Simulation summary

Ni3Pt3Sc2 (space group #47)
functional: r2SCAN meta-GGA
bulk elastic modulus: 187 GPa